Task: estimate the r2SCAN result for a (331)-oriented Li<sub>3</sub>Pb surface (No. 225) (remark: perhaps lowered by a distortion).
Answer: surface energy 0.6 J/m²

Q: What does PBEsol+DMFT give for PtNiSi (No. 129)?
A: The largest lasting moment of a d shell in the paramagnet is 0.000 μB, the largest instantaneous moment of a d shell is 0.949 μB and the mass enhancement of the quasiparticles is 1.083.

Task: estimate the r²SCAN+U result for La2FePdO6 (C2/m).
Answer: mean Bader basin volume (La) 17.9 Å³, mean Bader basin volume (Fe) 7.2 Å³, mean Bader basin volume (Pd) 12.0 Å³ and mean Bader basin volume (O) 11.9 Å³

Task: estimate the r2SCAN result for a neutral Pd-on-Si antisite (next to 4 Co, 4 Pd and 1 Pt) in Co2PtPdSi2 (P4mm) (24-atom cell).
Answer: density of states within about 0.4 eV of the Fermi level 0.631 states/eV per atom, spin polarisation near the Fermi level -43.90 %, net spin moment of the cell 8.189 μB and largest spin moment on one atom 1.382 μB